compound & space group & method & remark & result \\
\hline
TiWCN & R3m, #160 & PET-MAD-S 1.6 (machine-learned potential) & - & unit cell volume (hexagonal axes, Z = 3) 121.0 Å³; volume per atom 10.09 Å³ \\
ZrVB$_{4}$ & P6/mmm, #191 & OFR2 & - & cell volume V 53.83 Å³; number of formula units Z 1 \\
Zr$_{4}$CN$_{3}$ & Pm$\bar{3}$m, #221 & GGA-PBEsol & - & unit cell volume 96.12 Å³; number of formula units Z 1 \\
Sb & C2/m, #12 & vdW-DF-cx & - & unit cell volume 121.5 Å³; number of atoms in the cell 4 \\
GeP & P$\bar{3}$m1, #164 & r²SCAN+D3(BJ) & doubtful: it relaxed to a cell whose proportions differ from the given one's by over 8% & cell volume 86.11 Å³; number of formula units Z 2 \\
Pb$_{2}$NbO$_{4}$ & I4/mmm, #139 & MACE-MPA-0 (machine-learned potential) & - & unit cell volume 221.3 Å³; number of atoms in the cell 14 \\
Mg$_{2}$In$_{2}$I$_{3}$BrCl$_{2}$ & Fmmm, #69 & r²SCAN & - & unit cell volume 1274 Å³; number of formula units Z 4 \\
ScNi$_{2}$Pd$_{4}$ & Cmmm, #65 & r²SCAN & - & unit cell volume (Z = 4) 396.8 Å³ \\